RPBE run on B20 cobalt monosilicide (space group P2₁3, cubic) finished: lattice constant a = 4.458 Å; vs experiment: a = 4.447 Å (FeSi type (B20), X-ray diffraction)
r²SCAN run on triclinic AmKO₈S₂ (space group P-1, triclinic) finished: electron density-of-states effective mass = 16 mₑ, effective density of states in the conduction band at 300 K = 1.5e+21 cm⁻³, energy difference from the first conduction band to the next with the same spin = 0.00 eV, absolute energy difference between the majority- and minority-spin conduction band edges = 2.57 eV, mh* = 39 mₑ, valence band DOS mass = 12 mₑ
r²SCAN run on MgRh5Al6 (space group Immm) finished: rigidity modulus = 84.2 GPa, Young's modulus E = 218 GPa, lateral contraction ratio ν = 0.29, density = 7.06 g/cc, bulk modulus of elasticity = 177 GPa, Ranganathan–Ostoja-Starzewski anisotropy index = 0.86
r²SCAN run on cubic BSc₃Tl (space group Pm-3m, cubic) finished: ⟨V_Bader⟩(Sc) = 12.5 Å3, ⟨V_Bader⟩(Tl) = 42.8 Å3, ⟨V_Bader⟩(B) = 21.9 Å3
r²SCAN run on W3Mo2Ni (space group Amm2), (010) surface, 6.4 Å film finished: mean nearest-neighbour (NN) spacing = 2.517 Å, vertical distance between the film's topmost and bottommost nuclei = 4.707 Å, minimum interatomic distance = 2.440 Å
r2SCAN+rVV10 run on trigonal Hf₅S₁₄Se₁₂Ti₈ (space group P-3m1, trigonal) finished: mean atomic volume = 21.7 Å³/atom
r²SCAN run on NaCuS (space group P63/mmc) finished: density = 3.72 g/cc, energy relative to competing phases = 11 meV/atom, cohesive energy of the solid = 3.44 eV atom⁻¹
r2SCAN+D3(BJ) run on HfZrTiTe6 (space group Cm) finished: lattice constant a = 20.33 Å, lattice constant b = 3.908 Å, cell parameter along the c axis = 6.661 Å, density = 6.796 g/cc, mean nearest-neighbour (NN) spacing = 2.826 Å, interaxial angle β in the conventional cell = 90.14 °
r2SCAN, for the best-conducting or the mean polarisation run on trigonal AgTe₂ (space group P-3m1, trigonal), wavelength: 1240, thickness: 10 (remark: above a zero of ε1 at 6.92 eV that is too damped to count) finished: Epl of the lowest plasmon mode (best-conducting or average polarization) = 15.73 eV
r2SCAN+U+rVV10 run on monoclinic Br₆CuKRh (space group C2, monoclinic) finished: minimum Cu–Br interatomic distance = 2.47 Å, minimum Rh–Br interatomic distance = 2.48 Å, minimum K–Br interatomic distance = 3.20 Å
r2SCANh, of the electrons alone, at long wavelengths run on hexagonal BaO₉Si₃Sn (space group P-6c2, hexagonal) finished: birefringence magnitude = 0.019, real part of the refractive index = 1.639; vs experiment: refractive index 1.685 (pabstite, at 589 nm, in the basal plane)
r2SCAN+rVV10 and r2SCAN run on monoclinic CO₅Sb₂ (space group Cm, monoclinic) finished: largest squared electromechanical coupling factor for thickness-shear vibration = 29.9 %, largest effective e31 of a substrate-clamped film = 0.74 C/m², highest piezoelectric harvester figure of merit = 3.9 GPa
r²SCAN run on trigonal Co₆Ho₇Sn₂₃ (space group P-3m1, trigonal) finished: minimum Co–Sn interatomic distance = 2.56 Å, nearest-neighbour Sn–Sn distance = 2.90 Å, minimum Ho–Sn interatomic distance = 3.07 Å
BEEF-vdW run on orthorhombic Pd₃S (space group Cmcm, orthorhombic), Br replacing S, 1 in 8 (remark: doubtful: it includes the strain energy of another functional's geometry) finished: substitution energy = 1.57 eV
GGA-PBEsol run on rhombohedral CdPb₃Se₂Te₂ (space group R3m, rhombohedral) finished: C13 = 41.47 GPa, C33 = 71.30 GPa, C44 = 27.00 GPa, Poisson's ratio (Hill) = 0.325, polycrystalline longitudinal elastic wave velocity vl = 3.123 km/s, polycrystalline shear wave velocity = 1.591 km/s
r2SCAN+U run on monoclinic CsF₅Mo (space group C2/c, monoclinic) finished: conduction-band effective mass = 21.00 mₑ
HSE run on cubic Mg₆O₈Zr (space group Fm-3m, cubic), Mg vacancy (remark: The perfect crystal gains by a distortion that a defect or a carrier set off in another calculation, so it is probably unstable at 0 K, and these numbers are for the undistorted form) finished: (+/2+) level's depth below the conduction band minimum = 6.02 eV, (-/+) level relative to the valence band maximum = 0.78 eV, (-/+) level's depth below the conduction band minimum = 5.43 eV, (2-/-) level relative to the valence band maximum = 0.97 eV, (2-/-) level's depth below the conduction band minimum = 5.25 eV
WC run on CaZnAsH (space group R-3m), neutral Ca interstitial, 56-atom cell (remark: doubtful) finished: cell spin magnetic moment = 0.000 μB
r²SCAN run on hexagonal GaOSbSr (space group P6₃mc, hexagonal) finished: NLO coefficient d_powder = 7.40 pm/V, d_max for E(2ω) ∥ E(ω) = 8.84 pm/V, Miller's delta = 0.021 pm/V
r²SCAN run on Ag2S (space group Cmcm) finished: density = 6.73 g/cc, energy relative to competing phases = -46 meV/atom, cohesive energy of the solid = 3.02 eV atom⁻¹; vs experiment: Ag2S (P21/c): cohesive energy 3.03 eV per atom (heats of formation); Ag2S (α, monoclinic, P21/c): density 7.234 g/cm³ (pycnometric)
r²SCAN run on monoclinic CaMo₄O₁₆U (space group P2/c, monoclinic) finished: Vzz at the Ca nucleus = 0.61 ×10²¹ V/m², asymmetry parameter of the electric field gradient at Ca = 0.24, magnitude of the Ca quadrupole coupling constant = 0.600 MHz, highest-frequency Ca NQR line = 0.128 MHz, Vzz at the U nucleus = 93.8 ×10²¹ V/m², asymmetry parameter of the electric field gradient at U = 0.03
PBEsol+SOC run on cubic CoTi (space group Pm-3m, cubic), -3.6% uniaxial strain along [111], other dimensions held finished: calculated band gap Eg = 0.00 eV; vs experiment: unstrained CoTi (Pm-3m): band gap 0 eV (a metal, no gap)
r²SCAN run on orthorhombic CaF₃Na (space group Pnma, orthorhombic) finished: magnitude of the Ca quadrupole coupling constant = 1.69 MHz, highest-frequency Ca NQR line = 0.360 MHz
r2SCAN+rVV10 run on orthorhombic RuB₂(110) on an orthorhombic SrBi₂Ta₂O₉(110) substrate finished: shortest nearest-neighbor distance across the interface = 1.39 Å, interface dipole potential step ΔV = 1.46 eV